First-principles data

Formula & Symmetry & Functional & Result \\
\hline
Al$_{2}$Cu$_{2}$IrRu & No. 42 & DFT-PBEsol & unit cell volume (24 atoms) 320.6 Å³; volume per atom 13.36 Å³ \\
gamma-FeHO$_{2}$ & No. 36 & r²SCAN+U & unit cell volume (16 atoms) 149.6 Å³ \\
Mo$_{2}$Ru$_{3}$ & No. 166 & PET-OMat-S (machine-learned potential) & unit cell volume (hexagonal axes, 15 atoms) 219.1 Å³ \\
HfO$_{8}$Ti$_{3}$ & No. 65 & DFT-PBEsol & unit cell volume 229.0 Å³; number of formula units Z 2 \\
Hg3SeTe2 & P3m1 & DFT-PBEsol & unit cell volume 195.8 Å³; number of atoms in the cell 6 \\
AlAuCa & No. 129 & PET-OMAD-S (machine-learned potential) & unit cell volume (Z = 2) 130.3 Å³; volume per atom 21.72 Å³ \\
Cd$_{5}$SeTe$_{4}$ & No. 160 & r²SCAN+rVV10 & unit cell volume (hexagonal axes) 999.3 Å³; number of formula units Z 3 \\
AgAlCu & No. 156 & EAM (force field) & unit cell volume (Z = 1) 46.09 Å³ \\
MoN$_{2}$Ti & No. 187 & PET-MAD-S 1.6 (machine-learned potential) & unit cell volume 78.56 Å³; number of formula units Z 2; volume per atom 9.819 Å³ \\
CsCl-type AuCs & No. 221 & DFT-r2SCAN & unit cell volume (2 atoms) 78.45 Å³ \\
Br$_{2}$I$_{2}$Rb$_{2}$Sn & No. 139 & LAK & unit cell volume 626.9 Å³; number of atoms in the cell 14; volume per atom 44.78 Å³ \\
BTa$_{2}$ & No. 140 & PET-OMat-S (machine-learned potential) & unit cell volume (Z = 4) 165.5 Å³; volume per atom 13.79 Å³ \\
B$_{2}$Ni$_{2}$Zr & No. 139 & rVV10 & unit cell volume (Z = 2) 105.8 Å³; volume per atom 10.58 Å³ \\
Nb5Ga3 & I4/mcm & DFT-HSE06 & unit cell volume 534.7 Å³; number of formula units Z 4 \\
Ba$_{2}$HfO$_{6}$Sc & No. 225 & LAK & unit cell volume 598.3 Å³; number of formula units Z 4; volume per atom 14.96 Å³ \\
bcc Na & - & PBE+D3(BJ) & unit cell volume 68.20 Å³; number of atoms in the cell 2 \\
AgCoCu & No. 44 & DFT-PBEsol & unit cell volume 77.54 Å³; number of atoms in the cell 6; volume per atom 12.92 Å³ \\
half-Heusler HfNiSn & F-43m & BLYP & unit cell volume (12 atoms) 239.2 Å³ \\
CaPd$_{2}$Sn & No. 194 & r²SCAN+D3(BJ)-ATM & unit cell volume 163.1 Å³; number of atoms in the cell 8; volume per atom 20.39 Å³ \\
FLuO$_{4}$Y$_{2}$ & No. 12 & DFT-HSE06 & unit cell volume 478.1 Å³; number of formula units Z 4 \\
AlRh$_{2}$Zn & No. 123 & vdW-DF2 & unit cell volume (Z = 1) 58.80 Å³ \\
Mg2CrTiN4 & C2/m & DFT-r2SCAN & unit cell volume 303.7 Å³; number of atoms in the cell 32 \\
Ca$_{2}$GeO$_{7}$Te & No. 74 & DFT-HSE06 & unit cell volume (Z = 4) 515.2 Å³ \\
B$_{2}$MoTi & No. 38 & DFT-r2SCAN & unit cell volume 82.00 Å³; number of formula units Z 2 \\